crystal, symmetry, method, remark, result
PaTe3, P21/m, rev-vdW-DF2, -, unit cell volume (8 atoms) 254.0 Å³
Pt2Zn, "Fd-3m, no. 227", GGA-PBEsol, -, unit-cell volume 395.3 Å³; number of atoms in the cell 24
CmIn31As32, "P-43m, no. 215", r2SCAN+rVV10, -, unit cell volume 1814 Å³; number of atoms in the cell 64; volume per atom 28.35 Å³
Zn2GeO3, "Pna21, no. 33", r²SCAN, -, unit cell volume (Z = 4) 325.4 Å³; volume per atom 13.56 Å³
InAlSnO4, "P4/nmm, no. 129", r2SCAN+rVV10, -, unit cell volume 214.2 Å³; number of atoms in the cell 14; volume per atom 15.30 Å³
MoCoAl4, "R-3m, no. 166", PET-OMat-S (machine-learned potential), doubtful: it relaxed to a cell whose proportions differ from the given one's by over 8%, volume of the conventional unit cell (hexagonal axes) 293.8 Å³; number of formula units Z 3
SrAt2, "P-3m1, no. 164", r2SCAN+D3(BJ), -, unit cell volume 146.4 Å³; number of formula units Z 1
Ag4Au5Cu, "P2/m, no. 10", HISS, -, conventional cell volume (Z = 1) 170.1 Å³
PtGe4S4, I-4, r²SCAN, -, unit cell volume 428.2 Å³; number of atoms in the cell 18; volume per atom 23.79 Å³
K2LiOCl, P4/mmm, MS0, -, unit-cell volume 106.2 Å³; number of formula units Z 1
BaPtO3, "P63mc, no. 186", MACE-MPA-0 (machine-learned potential), -, unit-cell volume 165.1 Å³; number of atoms in the cell 10
Cu2CdGeSe4, C2, SevenNet-l3i5 (machine-learned potential), -, cell volume 383.7 Å³; number of atoms in the cell 16
Au2InPd2Sb, "P-4m2, no. 115", PET-OMAD-S (machine-learned potential), -, cell volume V (6 atoms) 121.5 Å³
HfBi, "Pnma, no. 62", r²SCAN, -, cell volume V 207.2 Å³; number of atoms in the cell 8
Mg2Cd2Te3S, Cm, MACE-MPA-0+D3(BJ) (machine-learned potential), -, volume of the conventional unit cell 501.7 Å³; number of formula units Z 2; volume per atom 31.36 Å³
Sr2ZnAsN, "P21/m, no. 11", r2SCAN+rVV10, -, unit cell volume (Z = 2) 223.0 Å³
Zn3Cd, "R-3m, no. 166", r²SCAN, -, cell volume V (hexagonal axes) 197.8 Å³; number of atoms in the cell 12
Pd4Pt2Au3, "C2/m, no. 12", r²SCAN, -, volume of the conventional unit cell (Z = 2) 284.6 Å³
AgLiNb2O6, "R3, no. 146", MACE-MPA-0+D3(BJ) (machine-learned potential), -, conventional cell volume (hexagonal axes) 353.5 Å³; number of formula units Z 3
Ca6Bi2S9, "P-3m1, no. 164", r2SCAN+rVV10, -, unit cell volume (Z = 1) 407.5 Å³
HfClF3, "C2/m, no. 12", HSE, -, volume of the conventional unit cell (20 atoms) 373.2 Å³
BaAuPb, "P-6m2, no. 187", r²SCAN, -, unit cell volume 188.3 Å³; number of atoms in the cell 6; volume per atom 31.38 Å³
Zr3Fe3Ga2Si, "P-62m, no. 189", GGA-PBE, -, conventional cell volume (9 atoms) 140.5 Å³; volume per atom 15.61 Å³
YbOCl, "R-3m, no. 166", LDA, -, "unit-cell volume (hexagonal axes, 18 atoms) 310.2 Å³"
FeCo7, "Fmmm, no. 69", MEAM (force field), -, volume of the conventional unit cell (32 atoms) 358.0 Å³
Tl2BiP2S7, "C2/c, no. 15", vdW-DF2, -, unit cell volume (96 atoms) 2796 Å³
ZrHf2C2N, "P3m1, no. 156", GGA-PBEsol, -, cell volume (Z = 1) 72.68 Å³
MgZnHfSiO6, "R3, no. 146", GGA-PBE, -, cell volume (hexagonal axes) 308.6 Å³; number of formula units Z 3
Rb2CdF2Cl2, I4/mmm, AM05, -, cell volume V (14 atoms) 340.5 Å³
Ba2CrNbS4O2, "I4/mmm, no. 139", GGA-PBEsol, not the ground state, unit cell volume 371.8 Å³; number of atoms in the cell 20
K2UBr6, "Fm-3m, no. 225", HSE, -, unit cell volume (Z = 4) 1348 Å³; volume per atom 37.44 Å³
CaAg2La, "Fm-3m, no. 225", PET-OMAD-S (machine-learned potential), -, unit cell volume (16 atoms) 413.3 Å³